Calculations on Zr2Ta3W (R-3m, #166) with r²SCAN yield a states at the Fermi level per eV per atom of its element (Zr 4d) of 1.46, a states at the Fermi level per eV per atom of its element (Ta 5d) of 1.31 and a states at the Fermi level per eV per atom of its element (W 5d) of 0.52.
Calculations on PbUZrO6 (P-31c, #163) with r²SCAN yield a hole mass (in the ab plane) of 2.4 m_e and a hole mass (along c) of 0.65 m_e.
With r²SCAN, we obtain for Ag5CuF6 (P-1, #2) a net moment of 0.1 μB per atom.
With r2SCAN+rVV10, we obtain for Ta2CSeS (P321, #150) a barrier to sliding of 0.16 meV/Å² and a barrier to sliding, at the harder gap if there are two of 0.17 meV/Å².
With r²SCAN, we obtain for LiSmEu2O4 (Pnma, #62) a net moment without the 4f moments of Sm of 14 μB per formula unit, a magnetisation without the 4f moments of Sm of 1.43 T and a spin polarisation at Fermi level percent without the 4f moments of Sm of 88.
With HISS+SOC, we obtain for In5As4Sb (I-4m2, #119) (+2.4% uniaxial strain along [001], other dimensions held) a theoretical smallest direct gap of 0.224 eV, an energy relative to the unstrained cell of 4.910 meV/atom and a uniaxial stress, positive in tension of 2.175 GPa.
With r²SCAN, we obtain for Ni2Ta11Se8 (Pnnm) a mean Bader charge (Ni) of -1.43 e, a mean Bader charge (Ta) of 0.96 e and a mean Bader charge (Se) of -0.96 e.
With HSE, we obtain for a native yttrium interstitial (Y(i)) in YSc2N3 (P-3m1, #164) (remark: further charges may be stable) a transition level above valence band (+3/+2) of 0.91 eV, a transition level below conduction band (+3/+2) of 0.00 eV, a transition level above valence band (+2/+1) of 0.91 eV, a transition level below conduction band (+2/+1) of 0.00 eV, a transition level above valence band (+1/0) of 0.91 eV and a transition level below conduction band (+1/0) of 0.00 eV.